Compound & Symmetry & System & Functional & Remark & Result \\
\hline
MnSc$_{3}$C$_{4}$ & Immm & - & r²SCAN & - & maximum local spin magnetic moment μ$_{spin}$ within a sphere 2.56 Bohr magnetons \\
Ga$_{3}$Ca$_{2}$Si & Pmm2 & - & r²SCAN & metallic, and in good metals electrons carry most of the heat & Pugh's ratio B/G 1.25; v$_{l}$ 5.51 km s⁻¹; transverse elastic wave velocity v$_{t}$ 3.43 km s⁻¹; mean sound velocity v$_{m}$ 3.78 km s⁻¹; Debye temperature θ$_{D}$ 400 K; κ$_{ph}$,min 0.87 W m-1 K-1 \\
hafnium trisulfide & P2$_{1}$/m & fluorine substitutional on sulfur, site 2e at 0.74 0.25 0.45 & HSE06 & further charges may be stable & ε(+1/0) − E$_{v}$ 1.87 eV; E$_{c}$ − ε(+1/0) 0.10 eV \\
Ni$_{6}$FeZr & P4/mmm & - & PBEsol & - & softest optical mode frequency at q = 0 (negative if unstable) 142.8 1/cm \\